DFT results

r2SCAN+U predicts that TaCu2SmSr2O8 (P4/mmm) has an average Sr Bader charge of 1.65 e, an average Sm Bader charge of 2.18 e, an average Cu Bader charge of 1.11 e, an average Ta Bader charge of 3.02 e and an average O Bader charge of -1.34 e.
r2SCAN meta-GGA gives AuCu2Pt5Y2 (P4/mbm) an yttrium 4d density of states at the Fermi energy per eV per yttrium atom of 0.47, a platinum 5d density of states at the Fermi energy per eV per platinum atom of 0.27, a copper 3d density of states at the Fermi energy per eV per copper atom of 0.077 and a gold 5d density of states at the Fermi energy per eV per gold atom of 0.064.
r2SCAN meta-GGA gives InIr2Zr2 (P4/mbm) an absorption cross section per unit volume of a small sphere in water from 400 to 700 nm of 13 μm²/μm³ and an absorption cross section per unit volume of a small sphere in water from 700 to 1350 nm of 5.1 μm²/μm³.
r2SCAN meta-GGA gives Au migration by the interstitial mechanism in CaF2 (Fm-3m) (fluorite-type, charge +1) a 3D migration energy barrier E_m of 0.91 eV.